First-principles data

Formula	Space group	Functional	Result
LaYBr6	C2/m	r²SCAN+rVV10	hole mass (at 2° from [10−1]) 1.8 m_e; hole mass (along b) 4.1 m_e; hole mass (at 2° from [101]) 4.3 m_e
Cs3Pb2Br4Cl3	Imm2	r²SCAN shifted to the HSE06 gap with spin–orbit coupling	calculated onset above band gap 0.00 eV; onset of direct absorption at 10 per μm 3.12 eV; direct absorption at 589 nm 3.4 per μm; efficiency of an ideal solar cell 0.5 μm thick by direct absorption 25.3 %